crystal & space group & theory & remark & Pugh ratio (K/G) & speed of longitudinal sound waves [km s⁻¹] & transverse speed of sound [km s⁻¹] & mean sound velocity v$_{m}$ [km s⁻¹] & θ$_{D}$ [K] & κ$_{L}$,min [W/(m K)] \\
\hline
tetragonal Cu$_{3}$FeZr$_{4}$ & P4/mmm & r2SCAN & metallic, and in good metals electrons carry most of the heat & 3.31 & 4.82 & 2.24 & 2.52 & 291 & 0.78 \\
triclinic CoFe$_{3}$ & P$\bar{1}$ & r2SCAN & metallic, and in good metals electrons carry most of the heat & 1.93 & 6.37 & 3.53 & 3.93 & 518 & 1.5 \\
orthorhombic B$_{4}$MoTi & Immm & r2SCAN & metallic, and in good metals electrons carry most of the heat & 1.28 & 9.94 & 6.15 & 6.78 & 987 & 3.0 \\
rhombohedral Co$_{4}$Ga$_{3}$Zn & R$\bar{3}$m & r2SCAN & metallic, and in good metals electrons carry most of the heat & 1.70 & 5.64 & 3.24 & 3.60 & 473 & 1.3 \\
tetragonal AuRh$_{2}$Sc$_{2}$ & P4/mbm & r2SCAN & metallic, and in good metals electrons carry most of the heat & 4.74 & 4.29 & 1.74 & 1.97 & 227 & 0.64 \\
cubic NSr$_{3}$Zn & Pm$\bar{3}$m & r2SCAN+rVV10 & metallic, and in good metals electrons carry most of the heat & 1.23 & 4.60 & 2.88 & 3.17 & 309 & 0.62 \\
Sr2CoAuN & P4/mmm & r2SCAN & metallic, and in good metals electrons carry most of the heat & 1.86 & 4.10 & 2.29 & 2.55 & 276 & 0.64 \\
monoclinic As$_{4}$HfPd$_{4}$TiZr & Pm & r2SCAN & metallic, and in good metals electrons carry most of the heat & 2.44 & 4.86 & 2.50 & 2.80 & 321 & 0.81 \\
ScZr2Ga2 & P4/mbm & r2SCAN & metallic, and in good metals electrons carry most of the heat & 1.57 & 5.68 & 3.34 & 3.70 & 405 & 0.93 \\
tetragonal Ge$_{4}$IrPt$_{3}$Y$_{2}$ & P$\bar{4}$m2 & r2SCAN & metallic, and in good metals electrons carry most of the heat & 3.21 & 4.39 & 2.06 & 2.32 & 263 & 0.69 \\
monoclinic Mn$_{8}$Nb$_{3}$Ti & Cm & r2SCAN & metallic, and in good metals electrons carry most of the heat & 1.05 & 5.47 & 3.54 & 3.89 & 474 & 1.2 \\
La6RhZn5 & Immm & r2SCAN & metallic, and in good metals electrons carry most of the heat & 2.57 & 3.50 & 1.77 & 1.98 & 200 & 0.45 \\
ErB2C2 & P4/mbm & r2SCAN & metallic, and in good metals electrons carry most of the heat & 1.43 & 7.22 & 4.34 & 4.80 & 666 & 1.9 \\
tetragonal AgAl$_{7}$Sr$_{2}$ & P$\bar{4}$m2 & r2SCAN & metallic, and in good metals electrons carry most of the heat & 1.65 & 5.53 & 3.21 & 3.56 & 378 & 0.85 \\
monoclinic Cu$_{3}$MnS$_{2}$Se$_{2}$ & C2 & r2SCAN & metallic, and in good metals electrons carry most of the heat & 4.55 & 4.30 & 1.77 & 2.01 & 223 & 0.61 \\
NdNi2Al3 & P6/mmm & r2SCAN & metallic, and in good metals electrons carry most of the heat & 1.62 & 6.07 & 3.53 & 3.92 & 460 & 1.1 \\
orthorhombic Ni$_{3}$Rb$_{2}$Se$_{4}$ & Fddd & r2SCAN & - & 2.22 & 2.83 & 1.50 & 1.68 & 171 & 0.38 \\
monoclinic Pd$_{2}$SbSr$_{2}$ & C2/c & r2SCAN+rVV10 & metallic, and in good metals electrons carry most of the heat & 2.39 & 3.81 & 1.98 & 2.21 & 226 & 0.51 \\
tetragonal Nb$_{2}$RhW & P4/mmm & r2SCAN & metallic, and in good metals electrons carry most of the heat & 3.19 & 5.29 & 2.49 & 2.80 & 328 & 0.88 \\
cubic LaPd$_{7}$ & Fm$\bar{3}$m & r2SCAN & metallic, and in good metals electrons carry most of the heat & 3.74 & 4.22 & 1.88 & 2.12 & 247 & 0.68 \\
SrSc4Si5O17 & P21/m & r2SCAN & - & 2.02 & 8.01 & 4.38 & 4.88 & 638 & 1.8 \\
orthorhombic Al$_{2}$HfO$_{5}$ & Cmcm & r2SCAN & - & 2.09 & 7.04 & 3.81 & 4.25 & 568 & 1.6 \\
ternary skutterudite Rh2Ge3S3 & R-3 & r2SCAN & - & 1.60 & 6.11 & 3.57 & 3.96 & 450 & 1.1 \\
tetragonal AlGaTi$_{2}$ & P4/mmm & r2SCAN & metallic, and in good metals electrons carry most of the heat & 1.58 & 6.74 & 3.95 & 4.38 & 520 & 1.3 \\